Simulation summary

| compound | symmetry | theory | result |
|---|---|---|---|
| TlCd2InBr6 | C2/c, no. 15 | r2SCAN+rVV10 | principal EFG component V_zz at the Tl site 4.81 ×10²¹ V/m²; η of the EFG at Tl 0.52; principal EFG component V_zz at the Cd site -8.54 ×10²¹ V/m²; η of the EFG at Cd 0.59; principal EFG component V_zz at the In site -2.03 ×10²¹ V/m²; η of the EFG at In 0.08 |
| CaPd6Ga12 | R-3m, no. 166 | r2SCAN | principal EFG component V_zz at the Ca site -2.29 ×10²¹ V/m²; η of the EFG at Ca 0.00; Ca quadrupolar coupling constant C_Q (absolute value) 2.26 MHz; highest NQR transition frequency for Ca 0.485 MHz; principal EFG component V_zz at the Pd site 1.05 ×10²¹ V/m²; η of the EFG at Pd 0.99 |
| Ba2ScRuO6 | Fm-3m, no. 225 | r2SCAN | principal EFG component V_zz at the Ba site 0.198 ×10²¹ V/m²; η of the EFG at Ba 0.00; Ba quadrupolar coupling constant C_Q (absolute value) 1.13 MHz; highest NQR transition frequency for Ba 0.566 MHz; principal EFG component V_zz at the Sc site -0.178 ×10²¹ V/m²; η of the EFG at Sc 0.00 |
| TiPd9Sn2 | P4/mmm, no. 123 | r2SCAN | principal EFG component V_zz at the Ti site 0.62 ×10²¹ V/m²; η of the EFG at Ti 0.00; Ti quadrupolar coupling constant C_Q (absolute value) 3.70 MHz; highest NQR transition frequency for Ti 0.793 MHz; principal EFG component V_zz at the Sn site 0.64 ×10²¹ V/m²; η of the EFG at Sn 0.00 |
| SrCoIrO6 | P312, no. 149 | r2SCAN+U | principal EFG component V_zz at the Sr site -4.27 ×10²¹ V/m²; η of the EFG at Sr 0.39; Sr quadrupolar coupling constant C_Q (absolute value) 31.5 MHz; highest NQR transition frequency for Sr 5.18 MHz; principal EFG component V_zz at the Co site 1.82 ×10²¹ V/m² |
| Ba2Pt5Ge4 | Cmce, no. 64 | r2SCAN | principal EFG component V_zz at the Ba site 12.3 ×10²¹ V/m²; η of the EFG at Ba 0.83; Ba quadrupolar coupling constant C_Q (absolute value) 70.5 MHz; highest NQR transition frequency for Ba 39.1 MHz; principal EFG component V_zz at the Ge site 8.12 ×10²¹ V/m²; η of the EFG at Ge 0.34 |
| GaSAt | P2_1/c, no. 14 | r2SCAN+rVV10 | principal EFG component V_zz at the Ga site 3.18 ×10²¹ V/m²; η of the EFG at Ga 0.65; Ga quadrupolar coupling constant C_Q (absolute value) 13.2 MHz; highest NQR transition frequency for Ga 7.04 MHz; principal EFG component V_zz at the S site -8.75 ×10²¹ V/m²; η of the EFG at S 0.31 |
| La2Pd2Zn15 | R-3m, no. 166 | r2SCAN | principal EFG component V_zz at the La site -2.12 ×10²¹ V/m²; η of the EFG at La 0.00; La quadrupolar coupling constant C_Q (absolute value) 10.6 MHz; highest NQR transition frequency for La 2.26 MHz; principal EFG component V_zz at the Pd site 3.13 ×10²¹ V/m²; η of the EFG at Pd 0.00 |
| Fe2Co3 | I4/mmm, no. 139 | r2SCAN | principal EFG component V_zz at the Fe site 0.35 ×10²¹ V/m²; η of the EFG at Fe 0.00 |
| Fe2RhPt3 | Cmmm, no. 65 | r2SCAN | principal EFG component V_zz at the Fe site 1.99 ×10²¹ V/m²; η of the EFG at Fe 0.23; principal EFG component V_zz at the Rh site -1.40 ×10²¹ V/m² |
| GaCrO3 | C2/c, no. 15 | r2SCAN+U | principal EFG component V_zz at the Ga site -4.10 ×10²¹ V/m²; η of the EFG at Ga 0.61; Ga quadrupolar coupling constant C_Q (absolute value) 17.0 MHz; highest NQR transition frequency for Ga 9.00 MHz |
| UPSe | P4/nmm, no. 129 | r2SCAN | principal EFG component V_zz at the P site -12.5 ×10²¹ V/m²; η of the EFG at P 0.00; principal EFG component V_zz at the Se site -1.81 ×10²¹ V/m²; η of the EFG at Se 0.00 |
| MnPd4Al3 | R-3m, no. 166 | r2SCAN | principal EFG component V_zz at the Mn site 0.28 ×10²¹ V/m²; η of the EFG at Mn 0.00; Mn quadrupolar coupling constant C_Q (absolute value) 2.20 MHz; highest NQR transition frequency for Mn 0.661 MHz |
| NaTl3F6 | Fm-3m, no. 225 | r2SCAN | principal EFG component V_zz at the Na site 0.00 ×10²¹ V/m²; principal EFG component V_zz at the F site 8.13 ×10²¹ V/m²; η of the EFG at F 0.00 |
| C9H7NS2 | P2_1/c, no. 14 | r2SCAN+rVV10 | principal EFG component V_zz at the N site -4.88 ×10²¹ V/m²; η of the EFG at N 0.54; N quadrupolar coupling constant C_Q (absolute value) 2.41 MHz; highest NQR transition frequency for N 2.14 MHz |
| Ag2InAl | C2/m, no. 12 | r2SCAN | principal EFG component V_zz at the Ag site 3.25 ×10²¹ V/m²; η of the EFG at Ag 0.53; principal EFG component V_zz at the In site -5.86 ×10²¹ V/m²; η of the EFG at In 0.96; In quadrupolar coupling constant C_Q (absolute value) 109 MHz; highest NQR transition frequency for In 16.8 MHz |